Simulation summary

Formula, Symmetry, Method, Volume-normalized absorption cross section of a small nanosphere in water (400–700 nm) [μm²/μm³], Volume-normalized absorption cross section of a small nanosphere in water (700–1350 nm) [μm²/μm³]
Nb3V2Rh, Cmmm, r2SCAN, 11, 3.2
CaLa2Pd3, No. 123, r2SCAN, 23, 7.8
LaCu2Al2, No. 139, r2SCAN, 23, 6.2
MnRhGa2, P4/mmm, r2SCAN, 15, 5.1